Simulation summary

Q: What does PET-MAD-S 1.6 (machine-learned potential) give for trigonal PbSi4C5 in #156?
A: The volume of the unit cell is 118.5 Å³, the number of formula units Z is 1 and the volume per atom is 11.85 Å³.

Task: estimate the MACE-MPA-0 (machine-learned potential) result for hexagonal Ti3Co3Ge2Si in #189.
Answer: cell volume 121.4 Å³ and number of formula units Z 1

Task: estimate the SevenNet-l3i5 (machine-learned potential) result for rhombohedral BaMgCu2 in #160.
Answer: cell volume (hexagonal axes, 12 atoms) 301.8 Å³

Task: estimate the r2SCAN meta-GGA result for rhombohedral NaYZn(SO4)3 in #161.
Answer: cell volume (hexagonal axes) 1547 Å³, number of atoms in the cell 108 and volume per atom 14.32 Å³

Q: What does MACE-MPA-0 (machine-learned potential) give for Pb2Sb2O4ICl in Amm2?
A: The cell volume V is 430.6 Å³, the number of formula units Z is 2 and the volume per atom is 21.53 Å³.

Task: estimate the GGA-PBEsol result for rhombohedral ordered Sn0.6Si0.3Ge0.1 in #160.
Answer: unit cell volume (hexagonal axes, 30 atoms) 863.5 Å³

Task: estimate the PBE+D3(BJ) result for monoclinic Hg3Bi2S2Cl8 in #12.
Answer: unit cell volume 802.3 Å³ and number of formula units Z 2

Q: What does PET-OMAD-S (machine-learned potential) give for Zn3Se2Te in P3m1?
A: The unit cell volume is 290.9 Å³ and the number of formula units Z is 2.

Q: What does GGA-PBEsol give for CsK3P2O6F2 in Pmn21?
A: The unit cell volume is 496.1 Å³ and the number of formula units Z is 2.

Q: What does r2SCAN+U+rVV10 give for trigonal Mn3W2Cl12 in #157?
A: The cell volume V (Z = 1) is 402.2 Å³ and the volume per atom is 23.66 Å³.

Task: estimate the r2SCAN+rVV10 result for monoclinic Na(H2S)(SeH) in #12.
Answer: unit-cell volume 544.8 Å³ and number of formula units Z 4

Q: What does GGA-PBEsol give for Sc2ZrZnN in P4/mmm?
A: The unit cell volume (Z = 1) is 82.85 Å³.